Simulation summary

compound, symmetry, case, method, remark, result
tetragonal NiPt2Co3Pd2, #119, on the lattice of Fe2Co3Pt2Ni, DFT (r2SCAN), -, theoretical band gap 0.00 eV
trigonal CeLi2N2, #164, -, r²SCAN+SOC, "The undoped crystal's own electrons and holes change the coefficient by 10 μV/K or more up to 10¹⁸ per cm³ at 900 K, and the second set's often at heavier doping and lower temperature too. Those values hang on the gap, and on giving electrons and holes the same relaxation time. r2SCAN usually makes a gap too narrow. HSE06 gives these bands a gap of 2.68 eV", intrinsic carrier density at 900 K 2.4e+17 cm⁻³
orthorhombic CoMg14CaO16, #47, -, r²SCAN+U, -, avg. Bader vol. (Ca) 9.6 Å³; avg. Bader vol. (Mg) 4.6 Å³; avg. Bader vol. (Co) 8.8 Å³; avg. Bader vol. (O) 14.2 Å³
orthorhombic Sn3Rh3Zr3Li2Na, #44, -, hybrid DFT (HSE06), -, lowest zone-centre optic mode frequency (negative when imaginary) 102.4 cm^-1
Fe2CoRhP2, Pmc21, -, DFT (r2SCAN), -, Fe 3d electron count per atom (filled states) 6.9; centroid of the occupied Fe 3d PDOS (EF = 0) -2.50 eV; Co 3d electron count per atom (filled states) 8.0; centroid of the occupied Co 3d PDOS (EF = 0) -2.21 eV; Rh 4d electron count per atom (filled states) 8.2; centroid of the occupied Rh 4d PDOS (EF = 0) -3.20 eV
cubic ZnAg2Sc, #225, -, PET-MAD-S 1.6 (machine-learned potential), -, average volume per atom 17.4 Å³ per atom
hexagonal CoZr6Sb2, #189, -, DFT (r2SCAN), -, Zr 4d electron count per atom (filled states) 3.1; centroid of the occupied Zr 4d PDOS (EF = 0) -1.66 eV; Co 3d electron count per atom (filled states) 7.8; centroid of the occupied Co 3d PDOS (EF = 0) -1.89 eV; Sb 5s electron count per atom (filled states) 1.5; centroid of the occupied Sb 5s PDOS (EF = 0) -10.20 eV
RhVSe4, Cm, -, r²SCAN+rVV10, -, PDOS(EF) of rhodium 4d orbitals per eV per atom of Rh 0.028; PDOS(EF) of vanadium 3d orbitals per eV per atom of V 0.41; PDOS(EF) of selenium 4p orbitals per eV per atom of Se 0.076
monoclinic Pb2Mg3Ba, #12, -, DFT (r2SCAN), -, Ba 5p electron count per atom (filled states) 6.0; centroid of the occupied Ba 5p PDOS (EF = 0) -14.45 eV; Pb 6s electron count per atom (filled states) 1.8; centroid of the occupied Pb 6s PDOS (EF = 0) -8.92 eV; Pb 6p electron count per atom (filled states) 4.2; centroid of the occupied Pb 6p PDOS (EF = 0) -2.16 eV
Pu4ZrO10, R-3m, -, hybrid DFT (HSE06), -, theoretical band gap 2.38 eV
TaNb2Si6, C222, -, DFT (r2SCAN), -, avg. Bader vol. (Ta) 14.0 Å³; avg. Bader vol. (Nb) 13.6 Å³; avg. Bader vol. (Si) 14.9 Å³
tetragonal La2CaS4, #122, -, DFT (r2SCAN), -, largest ωLO among the polar modes 314 cm^-1
rhombohedral CaC6, #166, -, HSE06+SOC, -, intrinsic conductivity per unit relaxation time (σ/τ) at room temperature 830 ×10¹⁸ per Ω m s; intrinsic conductivity per unit relaxation time (σ/τ) at T = 600 K 830 ×10¹⁸ per Ω m s; intrinsic conductivity per unit relaxation time (σ/τ) at T = 900 K 820 ×10¹⁸ per Ω m s
monoclinic SrPTe3, #14, point defect S(P), r²SCAN+rVV10 with HSE06 band edges, -, unpaired-electron count n_unp at a net charge of +1 0.00; unpaired-electron count n_unp at a net charge of -1 0.00; unpaired-electron count n_unp at a net charge of -2 1; unpaired-electron count n_unp at a net charge of -3 0.00
HfPtNi4, F-43m, -, DFT (r2SCAN), -, average volume per atom 12.5 Å³ per atom
Mg3Si2O5(OH)4, P31m, holes, HSE06+SOC, -, largest ratio of power factor to scattering time at room temperature 17 ×10¹⁰ W/(m K² s); largest ratio of power factor to scattering time at 600 K 30 ×10¹⁰ W/(m K² s); largest ratio of power factor to scattering time at 900 K 38 ×10¹⁰ W/(m K² s)